Calculated properties

compound  symmetry  functional  bulk modulus [GPa]
MgP2  Pna21  r2SCAN  59
RbCoMn2O6  P-31m  r2SCAN+U  71